First-principles data

Q: What does MACE-MPA-0 (machine-learned potential) give for ZnHgSe2 [Cm] (+2% uniaxial strain along [001], other dimensions held) (remark: without LO-TO splitting)?
A: The highest phonon wavenumber at q = 0 (without LO–TO splitting) is 183 cm-1.

Task: estimate the HSE06 on a learned potential's paths result for interstitial Se (Se_i) diffusion in rocksalt calcium selenide (path: the easiest).
Answer: migration energy 0.22 eV

Q: What does derived from AMSET without the carriers' screening of phonons (r2SCAN's bands fitted to HSE06's, with spin-orbit coupling), and from the phonons' Boltzmann equation (r2SCAN) give for MgCdZn2Te4 [No. 121]?
A: The dimensionless figure of merit at 600 K, optimized over hole concentration, with the phonon thermal conductivity scaled from 300 K is 0.207.

Task: estimate the BEEF-vdW result for a (110)-oriented IrRhZnSi surface [No. 216] (10.4 Å film).
Answer: work function φ 5.2 eV

Task: estimate the r2SCAN+rVV10 result for Sr3ScZr2As6 [No. 12].
Answer: n(Sc 3d) per atom summed over filled states 1.7, n(Zr 4d) per atom summed over filled states 2.7, n(As 4s) per atom summed over filled states 1.7, arsenic 4s band centre (filled states only, Fermi level at zero) -9.88 eV, n(As 4p) per atom summed over filled states 4.2 and arsenic 4p band centre (filled states only, Fermi level at zero) -1.80 eV

Task: estimate the r2SCAN with HSE06 band edges result for Mn incorporated on the Mo sublattice in scheelite-type calcium molybdate [No. 88] (remark: further charges may be stable).
Answer: emission linewidth at 300 K for hole capture by the -1 charge state 0.64 eV

Q: What does r2SCAN with HSE06 band edges give for Sb vacancy in IrSb2 [P21/c] (site 4e at 0.35 0.13 0.62) (remark: further charges may be stable)?
A: The ZPL energy for hole capture by the -1 charge state is 0.40 eV, the lattice relaxation energy for hole capture by the -1 charge state is 0.07 eV, the free-to-bound emission peak (radiative hole capture, initial q = -1) is 0.34 eV and the emission linewidth at 300 K for hole capture by the -1 charge state is 0.14 eV.

Task: estimate the r²SCAN result for Hf3Ru4Zn [No. 123].
Answer: ρ × λ (worst axis) 13.1 ×10⁻¹⁶ Ω m²

Task: estimate the r2SCAN+rVV10 result for Ti5Se4(110) (I4/m) covered by TaSi2(0001) (P6422).
Answer: work of separation 1.93 J m-2, shortest nearest-neighbor distance across the interface 2.46 Å and Φ(TaSi2) − Φ(Ti5Se4) 0.74 eV

Task: estimate the r²SCAN result for MgGaF5 [No. 20] (at 300 K).
Answer: a-axis κph within one 100 nm crystallite 3.9 W/m·K, lattice thermal conductivity κL of an individual 100 nm crystallite along the b axis 3.4 W/m·K and c-axis κph within one 100 nm crystallite 5.1 W/m·K

Task: estimate the MACE-MPA-0 (machine-learned potential) result for Y2OH4 [No. 166].
Answer: V/N 10 Å³/atom

Task: estimate the optPBE-vdW result for Sc3Zn [No. 221].
Answer: B0 60 GPa

Task: estimate the r²SCAN result for BiRuSbO6 [No. 163].
Answer: Neel temperature 110 K, mean-field ordering temperature 134 K, θCW 20 K, energy width of the spin-wave spectrum 45 meV and spin-wave velocity vsw (maximum) 13 km s⁻¹

Q: What does derived from the RPA on the spins' coupling (on r2SCAN+U's orbitals) give for NaLa2RuO6 [No. 14]?
A: The RPA energy of the ferromagnetic state relative to the most stable antiparallel order is 5 meV per magnetic atom.

Task: estimate the LDA result for VFeCoNi [No. 47].
Answer: orbital moment m_orb of the most strongly magnetic element 0.041 μ_B, Poisson's ratio νH in the Hill approximation 0.265, polycrystalline longitudinal elastic wave velocity vl 6.980 km s⁻¹, transverse sound velocity vt of the polycrystalline aggregate 3.947 km s⁻¹ and ΘD (elastic) 599.6 K

Task: estimate the r2SCAN with HSE06 band edges result for a N vacancy defect in β-silicon nitride (site 2c at 1/3 2/3 0.25, in the growth that favours it most) (remark: further charges may be stable).
Answer: formation energy in the +1 charge state with the Fermi level at the valence band maximum 0.68 eV, formation energy in the 0 charge state with the Fermi level at the valence band maximum 3.55 eV, formation energy in the -1 charge state with the Fermi level at the valence band maximum 6.88 eV, formation energy in the -2 charge state with the Fermi level at the valence band maximum 12.20 eV and formation energy in the -3 charge state with the Fermi level at the valence band maximum 17.72 eV